beta-gallium(III) oxide [C2/m, No. 12], Fe-Sn pair (FeGa–SnGa) by HSE06 hybrid DFT → M_tot (q = +1) 5 μB, M_tot (q = 0) 4 μB
baddeleyite-type hafnia, Si-Sr pair (SiHf–SrHf) by HSE06 hybrid DFT → M_tot (q = -2) 0 μB
wurtzite GaN [P63mc], F on N's site next to Sc on Ga's site by HSE06 hybrid DFT → M_tot (q = +2) 0 μB, M_tot (q = 0) 0 μB
2H-molybdenum disulphide [P63/mmc, No. 194], N-vacancy pair (NS–VMo) by HSE06 hybrid DFT (remark: the host may rearrange around N_S–v_Mo(-2); N_S–v_Mo can rearrange into a lower defect) → M_tot (q = -2) 1 μB